First-principles data

PBEsol+DMFT gives Zr6FeSn2 (P-62m, No. 189) an electronic heat capacity coefficient γ of 29.151 mJ/(mol K²).

PBEsol+DMFT gives ZrTiNbN3 (Imm2, No. 44) an electronic heat capacity coefficient γ of 5.862 mJ/(mol K²).

PBEsol+DMFT gives V2S3Se (Pm) an electronic heat capacity coefficient γ of 25.620 mJ/(mol K²).

PBEsol+DMFT predicts that the (010) surface of CoNi2Te2 (Ibam) (10.4 Å film) has an electronic heat capacity coefficient γ of 14.895 mJ/(mol K²).

PBEsol+DMFT gives Ni4Sn3Sb (C2/c, No. 15) an electronic heat capacity coefficient γ of 10.464 mJ/(mol K²).

PBEsol+DMFT gives TiBr2Cl (Amm2) (-0.5% biaxial strain in the (100) plane) an electronic heat capacity coefficient γ of 16.680 mJ/(mol K²).

PBEsol+DMFT predicts that RuPdCo (P3m1, No. 156) has an electronic heat capacity coefficient γ of 39.12 mJ/(mol K²).

PBEsol+DMFT predicts that the (0001) CrIr3 surface (P63/mmc, No. 194) (8.5-Å-thick slab) has an electronic heat capacity coefficient γ of 17.340 mJ/(mol K²).

PBEsol+DMFT gives TiWCr2 (Fm-3m) an electronic heat capacity coefficient γ of 13.332 mJ/(mol K²).

PBEsol+DMFT predicts that Rh3CuGa2 (P-3m1, No. 164) has an electronic heat capacity coefficient γ of 7.818 mJ/(mol K²).

PBEsol+DMFT predicts that Ti3Se4 (C2/m, No. 12) (under uniaxial strain of +0.75% in the [001] direction) has an electronic heat capacity coefficient γ of 22.897 mJ/(mol K²).

PBEsol+DMFT gives Hf2VGe2 (P4/mbm) an electronic heat capacity coefficient γ of 7.420 mJ/(mol K²).

PBEsol+DMFT predicts that a 2D form of Pd5BiSe2 (I4/mmm, No. 139) (3 layers thick) has an electronic heat capacity coefficient γ of 10.048 mJ/(mol K²).

PBEsol+DMFT gives Ti3Ru (Fm-3m, No. 225) (P = 7.5 GPa) an electronic heat capacity coefficient γ of 22.224 mJ/(mol K²).

PBEsol+DMFT predicts that 3R-Nb2CS2 (under uniaxial strain of +1.6% in the [11-20] direction, other dimensions fixed) has an electronic heat capacity coefficient γ of 4.180 mJ/(mol K²).

PBEsol+DMFT predicts that Sc4TiIn5 (P4/mmm) has an electronic heat capacity coefficient γ of 34.85 mJ/(mol K²).

PBEsol+DMFT predicts that paramontroseite VO2 (biaxially strained by -1.6% in the (010) plane) has an electronic heat capacity coefficient γ of 26.166 mJ/(mol K²).

PBEsol+DMFT predicts that Ti4WCu3 (P4/mmm, No. 123) has an electronic heat capacity coefficient γ of 44.288 mJ/(mol K²).

PBEsol+DMFT predicts that Hf2TiCN2 (I4/mmm, No. 139) (in the Hf2ZrCN2 lattice) has an electronic heat capacity coefficient γ of 4.554 mJ/(mol K²).

PBEsol+DMFT predicts that TiCuAgF8 (P3m1, No. 156) (P = 16 GPa) has an electronic heat capacity coefficient γ of 29.69 mJ/(mol K²).

PBEsol+DMFT gives MoSi5C6 (P3m1, No. 156) an electronic heat capacity coefficient γ of 4.09 mJ/(mol K²).

PBEsol+DMFT predicts that Mg2Ni3Si (R-3m, No. 166) has an electronic heat capacity coefficient γ of 6.636 mJ/(mol K²).

PBEsol+DMFT gives MnFeIr4Co2 (Pmmm) (1 + 1 superlattice) an electronic heat capacity coefficient γ of 73.704 mJ/(mol K²).

PBEsol+DMFT predicts that Lu6MnAs2 (P-62m) (on the lattice of Sc6MnAs2) has an electronic heat capacity coefficient γ of 14.931 mJ/(mol K²).